Computed values

| compound | space group | theory | result |
|---|---|---|---|
| In0.25Al0.4375Ga0.3125Sb/Al0.6875In0.3125Sb, strained to GaSb (001) | - | HSE06 + SOC | CBO (second layer − the first layer) 0.084 eV; VBO (first layer − the second layer) 0.090 eV; calculated Eg(first layer) 1.046 eV; calculated Eg(second layer) 1.220 eV |
| C15H10F2O | P-1 | r2SCAN+rVV10 | heat of formation -0.19 eV atom⁻¹ |
| NiRhAl2 | R3m | r2SCAN meta-GGA | heat of formation -0.28 eV atom⁻¹ |
| La6ZnGa | I4/mmm | r2SCAN meta-GGA | density of states at the Fermi level 0.72 per eV per atom |